Simulation summary

formula & space group & system & functional & result & experimental value \\
\hline
monoclinic ordered Mo0.5W0.5Pt2Si3 & Pm & - & PBEsol+DMFT & electronic heat capacity coefficient γ 2.778 mJ/(mol K²) & - \\
tetragonal TiAlC2 & P4/mmm & - & PBEsol+DMFT & electronic heat capacity coefficient γ 5.372 mJ/(mol K²) & - \\
orthorhombic Co2N & Pnnm & - & PBEsol+DMFT & electronic heat capacity coefficient γ 14.547 mJ/(mol K²) & - \\
rhombohedral Sn3Bi2As6 & R3m & - & r2SCAN+rVV10 & energy above hull 50 meV/atom; cohesive energy 3.10 eV/atom; states at Fermi level 0.18 per eV per atom; unenhanced Sommerfeld coefficient 4.5 mJ/(mol K²); density 7.41 g/cm³; formation energy with spin-orbit coupling 0.001 eV/atom & - \\
trigonal Pb2CdSe3 & P-3m1 & - & GGA-PBEsol & lowest optical phonon at the zone centre (negative if imaginary) 51.19 cm⁻¹; mean linear thermal expansion coefficient at 300 K 18.47 10⁻⁶/K; thermal expansion coefficient across the c axis at 300 K 16.00 10⁻⁶/K; thermal expansion coefficient along the c axis at 300 K 23.41 10⁻⁶/K; mean Grüneisen parameter at 300 K 2.118; heat capacity at constant pressure at 300 K 152.28 J/(mol K) & - \\
monoclinic Y2AgIn2 & C2/m & - & r²SCAN & energy above hull 22 meV/atom; cohesive energy 3.72 eV/atom; states at Fermi level 0.53 per eV per atom; unenhanced Sommerfeld coefficient 6.20 mJ/(mol K²); density 6.70 g/cm³ & - \\
orthorhombic Ti2PtAl3 & Cmmm & - & PBEsol+DMFT & electronic heat capacity coefficient γ 13.014 mJ/(mol K²) & - \\
bulk PdIn & - & - & r²SCAN & volume change on forming from the elements -15.4 %; heat of formation -110.6 kJ/mol; energy above competing phases 0.132 kJ/mol; Young's modulus 91.4 GPa; bulk modulus 134 GPa; shear modulus 33 GPa & - \\
tetragonal Ta14W & P42/mnm & - & r²SCAN & energy above hull 2 meV/atom; cohesive energy 7.98 eV/atom; states at Fermi level 0.64 per eV per atom; unenhanced Sommerfeld coefficient 22.5 mJ/(mol K²); density 16.45 g/cm³; formation energy with spin-orbit coupling -0.025 eV/atom & - \\
orthorhombic Sc6FeRh5 & Immm & - & r²SCAN & energy above hull 47 meV/atom; cohesive energy 5.54 eV/atom; states at Fermi level 0.26 per eV per atom; unenhanced Sommerfeld coefficient 7.3 mJ/(mol K²); density 7.13 g/cm³ & - \\
tetragonal Zr2Pd3Au & P4mm & - & r²SCAN & energy above hull 0.0 meV/atom; cohesive energy 5.32 eV/atom; states at Fermi level 0.30 per eV per atom; unenhanced Sommerfeld coefficient 4.20 mJ/(mol K²); density 11.02 g/cm³; formation energy with spin-orbit coupling -0.810 eV/atom & - \\
orthorhombic Pd3Zn & Pmmm & on the lattice of Rh3Zn & PBEsol+DMFT & electronic heat capacity coefficient γ 3.744 mJ/(mol K²) & - \\
orthorhombic BiCuZrS4 & Imma & - & r²SCAN & vibrational entropy (50 K) 29.4 J/(mol K); vibrational entropy (100 K) 81.9 J/(mol K); vibrational entropy (200 K) 171.5 J/(mol K); vibrational entropy (298 K) 233.8 J/(mol K); vibrational entropy (600 K) 350.7 J/(mol K); vibrational entropy (1000 K) 438.9 J/(mol K) & - \\
monoclinic Cd2(SO4)(OH)2 & C2/c & - & r²SCAN & isochoric heat capacity (50 K) 45 J/(mol K); isochoric heat capacity (100 K) 86 J/(mol K); isochoric heat capacity (200 K) 140 J/(mol K); isochoric heat capacity (298 K) 175 J/(mol K); isochoric heat capacity (600 K) 226 J/(mol K); isochoric heat capacity (1000 K) 248 J/(mol K) & - \\
EuMoF6 & R-3 & - & r2SCAN+U & energy above hull 46 meV/atom; states at Fermi level 0.43 per eV per atom; unenhanced Sommerfeld coefficient 8.08 mJ/(mol K²); density 4.43 g/cm³ & - \\
tetragonal La5Zn2Sn & I4/mcm & - & r²SCAN & energy above hull 11 meV/atom; cohesive energy 3.67 eV/atom; states at Fermi level 0.73 per eV per atom; unenhanced Sommerfeld coefficient 13.84 mJ/(mol K²); density 6.33 g/cm³; formation energy with spin-orbit coupling -0.450 eV/atom & - \\
monoclinic YNb2Mn9 & C2/m & - & r²SCAN & cohesive energy 3.85 eV/atom; states at Fermi level 0.49 per eV per atom; unenhanced Sommerfeld coefficient 13.9 mJ/(mol K²); density 6.76 g/cm³ & - \\
Pd2As & Amm2 & - & r²SCAN & energy above hull 62 meV/atom; cohesive energy 4.00 eV/atom; states at Fermi level 0.50 per eV per atom; unenhanced Sommerfeld coefficient 3.57 mJ/(mol K²); density 10.01 g/cm³ & Pd2As (α): density 10.54 g/cm³ (X-ray density) \\
Ti3SnC & Pm-3m & - & PBEsol+DMFT & electronic heat capacity coefficient γ 12.865 mJ/(mol K²) & - \\
hexagonal Ti6RuAs2 & P-62m & - & r²SCAN & energy above hull 105 meV/atom; cohesive energy 5.18 eV/atom; states at Fermi level 0.88 per eV per atom; unenhanced Sommerfeld coefficient 18.72 mJ/(mol K²); density 6.19 g/cm³ & - \\
hexagonal Hf2PdAl3 & P63/mmc & - & r²SCAN & energy above hull 0.0 meV/atom; cohesive energy 5.28 eV/atom; states at Fermi level 0.59 per eV per atom; unenhanced Sommerfeld coefficient 8.40 mJ/(mol K²); density 8.93 g/cm³; formation energy with spin-orbit coupling -0.684 eV/atom & - \\
Ta2Ni & Fmmm & - & PBEsol+DMFT & electronic heat capacity coefficient γ 6.987 mJ/(mol K²) & - \\
monoclinic Li2U2ZrS6 & C2/m & - & r²SCAN & energy above hull 66 meV/atom; cohesive energy 5.17 eV/atom; states at Fermi level 0.13 per eV per atom; unenhanced Sommerfeld coefficient 3.4 mJ/(mol K²); density 5.19 g/cm³; formation energy with spin-orbit coupling -1.751 eV/atom & - \\
Fe2NiB2 & P4/mbm & - & PBEsol+DMFT & electronic heat capacity coefficient γ 34.930 mJ/(mol K²) & - \\